C₁₉H₃₈O₇ [P1]
functional: r²SCAN + SOC
valence-band spin splitting: 0.00 meV
spin splitting of the conduction band: 0.00 meV

Na2Ta2SeS3 [P3m1]
functional: r²SCAN + SOC
valence-band spin splitting: 0.00 meV
spin splitting of the conduction band: 27 meV